We ran DFT (PBEsol) on orthorhombic Ga4NAs3 in Amm2 and found that its min. optical phonon freq. at Γ (imag. as negative) is 52.10 cm^-1.
When CsCl-type CoSi in Pm-3m is calculated with PBEsol+DMFT, the maximum PM-phase persistent d-shell moment is 0.263 μB, the largest instantaneous d-electron local moment is 1.315 μB and the mass enhancement factor is 1.453.
We ran r2SCAN meta-GGA on the (110) surface of monoclinic Cu2HgGeSeS3 in Cm (half a plane of Hg termination above S, from the bulk band edges) and found that its surface electron affinity (EA) is 4.8 eV.
When rhombohedral Sr7Sn(BO3)6 in R-3 (300 K) is calculated with r2SCAN meta-GGA, the ω at 50% κ_ph accumulation is 43 cm^-1 and the ω at 90% κ_ph accumulation is 174 cm^-1.